{"formula": "Cr2As", "sg": "P-62m", "xc": "r²SCAN", "K0 [GPa]": 91}